Calculations on Yb6Nb13C18 in R-3, rhombohedral with r2SCAN meta-GGA yield a heat of formation of -0.6 eV/atom.
With r²SCAN+rVV10, we obtain for Ba8AsP3Cl4 in R-3m, rhombohedral a heat of formation of -2.0 eV/atom.